Q: What does r²SCAN+rVV10 give for CuZn2Al (Pmmn)?
A: The heat of formation is -0.1 eV/atom.

Task: estimate the LDA result for SnZrS3Te (No. 156).
Answer: heat of formation -0.9 eV/atom

Q: What does r2SCAN give for Rb2In2B2P4O16(OH)2 (No. 2)?
A: The heat of formation is -2.3 eV/atom.

Task: estimate the LDA result for LiAgRuH6 (No. 187) (remark: doubtful: it includes the strain energy of another functional's geometry).
Answer: heat of formation 0.1 eV/atom